Computed values

monoclinic BSe3Tl (#9) / DFT (r2SCAN) / energy above hull: 5 meV/atom / cohesive energy: 3.47 eV/atom / density: 5.97 g/cm³ / formation energy with spin-orbit coupling: -0.266 eV/atom
rhombohedral KLi6O6Ta (#166) / DFT (r2SCAN) / energy above hull: 0.0 meV/atom / cohesive energy: 4.91 eV/atom / density: 4.27 g/cm³ / formation energy with spin-orbit coupling: -2.388 eV/atom